Ag2BaSiTe4 (#121)
functional: derived from the RPA on the volume (on r2SCAN's orbitals)
mass density ρ within the random phase approximation (RPA): 5.85 g/cm3